First-principles data

WC predicts that monoclinic Y2Ag2TeSe3 [#8] (remark: doubtful: it includes the strain energy of another functional's geometry) has a formation energy of -1.1 eV/atom.
r²SCAN with HSE06 band edges gives Zn vacancy in Zn2Ti3O8 [P4332] (remark: further charges may be stable) a (+2/-2) thermodynamic transition level above the valence band edge of 1.42 eV and a (+2/-2) thermodynamic transition level below the conduction band edge of 2.99 eV.
r²SCAN gives orthorhombic BiGaO3 [#26] a powder d_eff of 4.20 pm/V, a d_max for E(2ω) ∥ E(ω) of 6.88 pm/V and a Miller coefficient of 0.059 pm/V.
r²SCAN gives hexagonal CaAuAs [#194] a reflectance trough wavelength of 420 nm and a dip reflectivity R_dip of 43 %.
r²SCAN gives a (111)-oriented surface of cubic LiErHg2 [#225] a specific surface energy of 0.9 J m⁻².
r²SCAN with spin–orbit coupling predicts that holes in NaSrP [P-62m] has a maximum PF/τ at room temperature of 10 ×10¹⁰ W/(m K² s), a maximum PF/τ at 600 K of 28 ×10¹⁰ W/(m K² s) and a maximum PF/τ at 900 K of 43 ×10¹⁰ W/(m K² s).
HSE06 with spin–orbit coupling gives hexagonal LiBeSb [#186] an intrinsic electrical conductivity divided by the relaxation time at 600 K of 0.00014 ×10¹⁸ per Ω m s and an intrinsic electrical conductivity divided by the relaxation time at 900 K of 0.010 ×10¹⁸ per Ω m s.
r²SCAN predicts that orthorhombic CuAuIn2S4 [#42] has a single-crystal elastic constant C44 of 27.3 GPa, a single-crystal elastic constant C55 of 20.8 GPa and a single-crystal elastic constant C66 of 7.2 GPa.
r²SCAN predicts that tetragonal CrFe2Co [#123] has a ρλ along the worst axis of 21.4 ×10⁻¹⁶ Ω m² and a spin polarisation of the current of -49 %.
r²SCAN+rVV10 gives the I4/mmm MoSi2(001)/Pm-3n V3Ge(100) interface an interfacial work of separation of 4.13 J m⁻², a shortest nearest-neighbor distance across the interface of 2.41 Å and a work function of MoSi2 minus that of V3Ge of 0.93 eV.
r²SCAN gives orthorhombic LaNiPdAl5 [#44] an electric field gradient (EFG) Vzz at lanthanum nuclei of 13.5 ×10²¹ V/m², an EFG asymmetry parameter η at the La site of 0.02, a La quadrupolar coupling constant CQ (absolute value) of 67.0 MHz, a highest ν_NQR(La) of 14.4 MHz, an electric field gradient (EFG) Vzz at nickel nuclei of 1.44 ×10²¹ V/m² and an EFG asymmetry parameter η at the Ni site of 0.72.
r²SCAN gives orthorhombic Y2Au3Zn2 [#63] an average volume per atom of 21 Å³ per atom.
GGA-PBEsol gives tetragonal RuCo2NiSi8 [#123] (+1% biaxial strain in the (001) plane) an ab-plane electron-phonon resistivity at room temperature of 37.80 μΩ cm, a 300 K lattice-scattering resistivity along c of 43.69 μΩ cm, an electron-phonon coupling parameter of 1.028 and an electron mean free path λ (300 K) of 3.377 nm.
r²SCAN with spin–orbit coupling gives p-type conduction in anti-Ruddlesden-Popper Ca4Sb2O a maximum PF/τ at room temperature of 4.8 ×10¹⁰ W/(m K² s), a maximum PF/τ at 600 K of 13 ×10¹⁰ W/(m K² s) and a maximum PF/τ at 900 K of 22 ×10¹⁰ W/(m K² s).
r²SCAN predicts that the (210) surface of Zn2GeO4 [Pnma] has a surface ionization potential of 7.3 eV.
r²SCAN predicts that tetragonal Sr4CaO5 [#87] has an average frequency weighted by the Sr partial VDOS of 149 cm-1, an average frequency weighted by the Ca partial VDOS of 205 cm-1 and an average frequency weighted by the O partial VDOS of 306 cm-1.
r²SCAN gives orthorhombic KCuCdF6 [#74] an electric field gradient (EFG) Vzz at potassium nuclei of -1.04 ×10²¹ V/m², an EFG asymmetry parameter η at the K site of 0.63, a K quadrupolar coupling constant CQ (absolute value) of 1.52 MHz, a highest ν_NQR(K) of 0.808 MHz, an electric field gradient (EFG) Vzz at copper nuclei of 6.82 ×10²¹ V/m² and an EFG asymmetry parameter η at the Cu site of 0.03.
r²SCAN+rVV10 gives triclinic C7H6CuIN4 [#2] an average electron effective mass of 4.90 m0.
r²SCAN+rVV10 gives a (011)-oriented surface of orthorhombic La3SnN2 [#59] (Sn termination above La2N) a directionally averaged tensile surface stress of 0.9 N/m.
SevenNet-0 (machine-learned potential) gives orthorhombic Rh3Zn [#47] a formation energy of -0.1 eV/atom.
r²SCAN+rVV10 gives Tl3Sc2PaS6 [C2/m] a ρλ along the worst axis of 127 ×10⁻¹⁶ Ω m² and a spin polarisation of the current of -4 %.
HSE06 with spin–orbit coupling predicts that holes in Li2TiSiO5 [P4/nmm] has a Seebeck coefficient at 600 K and a carrier concentration of 1e+18 cm⁻³ of 649 μV/K, a Seebeck coefficient at 600 K and a carrier concentration of 1e+19 cm⁻³ of 452 μV/K, a Seebeck coefficient at 600 K and a carrier concentration of 1e+20 cm⁻³ of 259 μV/K and a Seebeck coefficient at 600 K and a carrier concentration of 1e+21 cm⁻³ of 110 μV/K.
r²SCAN predicts that monoclinic NiPd4In [#12] has a calculated bandgap energy of 0.0 eV.
r²SCAN+rVV10 gives glassy Ta2O5-TiO2-HfO2 (molar ratio 60:22.4:17.6) (remark: a learned potential made the glass) a mass density of 7.48 g/cm³.